First-principles data

Task: estimate the DFT (r2SCAN) result for rhombohedral LiLaS2 (lithium lanthanum sulfide) in R3m.
Answer: volume of the conventional unit cell (hexagonal axes, 12 atoms) 298.5 Å³

Q: What does HISS give for orthorhombic Be2HgS2Se2Zn in Cmm2?
A: The volume of the conventional unit cell is 311.6 Å³, the number of formula units Z is 2 and the volume per atom is 19.48 Å³.

Q: What does DFT (PBEsol) give for LaIrSb in I41md?
A: The volume of the conventional unit cell is 293.6 Å³ and the number of formula units Z is 4.

Task: estimate the DFT (PBEsol) result for cubic La3Pd3As4 (lanthanum palladium arsenide) in I-43d.
Answer: volume of the conventional unit cell (40 atoms) 861.4 Å³

Q: What does DFT (PBEsol) give for tetragonal carbon dioxide (CO2) in I-4m2?
A: The volume of the conventional unit cell (24 atoms) is 192.2 Å³.

Task: estimate the DFT (PBEsol) result for trigonal Sc2CH2 in P-3m1.
Answer: volume of the conventional unit cell (5 atoms) 52.45 Å³

Task: estimate the DFT-LDA result for cubic nickel disilicide (NiSi2) in Fm-3m.
Answer: volume of the conventional unit cell (Z = 4) 154.2 Å³

Task: estimate the DFT (r2SCAN) result for hexagonal ordered Mg0.5Zn1.5Cu in P63/mmc.
Answer: volume of the conventional unit cell (12 atoms) 167.5 Å³ and volume per atom 13.96 Å³

Q: What does DFT (r2SCAN) give for rhombohedral intermetallic TiMo2Ni in R-3m?
A: The volume of the conventional unit cell (hexagonal axes) is 177.1 Å³ and the number of atoms in the cell is 12.

Q: What does PET-OMat-S (machine-learned potential) give for PtInGa in F-43m?
A: The volume of the conventional unit cell is 246.9 Å³, the number of atoms in the cell is 12 and the volume per atom is 20.58 Å³.

Task: estimate the DFT (r2SCAN) result for monoclinic Pd3InSi4 (palladium indium silicide) in C2/m.
Answer: volume of the conventional unit cell (64 atoms) 1088 Å³ and volume per atom 17.00 Å³

Q: What does r²SCAN+rVV10 give for orthorhombic osmium diboride?
A: The volume of the conventional unit cell (6 atoms) is 54.72 Å³.

Task: estimate the DFT (PBEsol) result for tetragonal intermetallic PtAg2 in I4/mmm.
Answer: volume of the conventional unit cell 95.65 Å³, number of formula units Z 2 and volume per atom 15.94 Å³

Q: What does PET-OMat-S (machine-learned potential) give for hexagonal intermetallic YAuSn in P63mc?
A: The volume of the conventional unit cell (Z = 2) is 143.2 Å³.

Q: What does r²SCAN+rVV10 give for monoclinic K3Tl2InI6 (potassium thallium indium iodide) in C2/m?
A: The volume of the conventional unit cell (24 atoms) is 1022 Å³.

Q: What does DFT (PBEsol) give for orthorhombic bismuth niobate (BiNbO4) in Cmmm?
A: The volume of the conventional unit cell is 167.5 Å³ and the number of formula units Z is 2.